Computed values

Formula	Symmetry	Theory	Result
W₅Nb₃	Im3̄m, No. 229	r2SCAN	volume of the conventional unit cell 264.9 Å³; number of atoms in the cell 16
ThPa3As	I4/mmm	r2SCAN	unit-cell volume (Z = 4) 497.0 Å³
strontium hafnate	P4/mbm, No. 127	PBEsol	unit cell volume (10 atoms) 134.8 Å³
SnSi₆C	Pm, No. 6	GFN1-xTB (tight binding)	volume of the unit cell 156.2 Å³; number of formula units Z 1
BiSb₃Se₆	P2₁/m, No. 11	r²SCAN+rVV10	conventional cell volume 558.8 Å³; number of atoms in the cell 20
Rb3CmO4	P2/c	r2SCAN	volume of the conventional unit cell 320.8 Å³; number of atoms in the cell 16
α-Bi₂SeO₅	-	r²SCAN+D3(BJ)	cell volume 1013 Å³; number of atoms in the cell 64
Ca₆LiNa₂N₃S₃	C2/m, No. 12	PET-OMat-S (machine-learned potential)	volume of the unit cell 584.1 Å³; number of atoms in the cell 30